compound  space group  functional  remark  result
copper aluminum germanide (Cu15Al4Ge)  P4/mmm  r2SCAN  -  unit cell volume (Z = 1) 242.6 Å³; volume per atom 12.13 Å³
NiAs-type NiTe  -  PBE  -  unit cell volume (4 atoms) 74.33 Å³; volume per atom 18.58 Å³
AgCuGa4VZr  Pmm2  PBEsol  -  unit cell volume (8 atoms) 124.5 Å³
intermetallic MgYPdAu  F-43m  OFR2  -  unit cell volume 308.2 Å³; number of formula units Z 4
CdSiO3  R-3  HSE06  -  unit cell volume (hexagonal axes) 311.1 Å³; number of atoms in the cell 30
lutetium gallium oxide (LuGa3O6)  Cm  PBE  -  unit cell volume (20 atoms) 241.8 Å³; volume per atom 12.09 Å³
palladium telluride (PdTe2)  R-3m  r2SCAN  -  unit cell volume (hexagonal axes, Z = 6) 471.6 Å³; volume per atom 26.20 Å³
MoS2Se2Sn  P3m1  rev-vdW-DF2  -  unit cell volume (6 atoms) 131.8 Å³
Br2HgI2Zr2  C2/m  LDA  doubtful: it relaxed to a cell whose proportions differ from the given one's by over 8%  unit cell volume 391.1 Å³; number of atoms in the cell 14
lithium dysprosium zirconium fluoride (Li2DyZrF8)  I-4  r2SCAN  -  unit cell volume 277.4 Å³; number of formula units Z 2
BiMg2MnO6  R3  r2SCAN  -  unit cell volume (hexagonal axes) 330.0 Å³; number of atoms in the cell 30
Bi2Cu2InPd2Sn  P3m1  r2SCAN  -  unit cell volume 165.4 Å³; number of atoms in the cell 8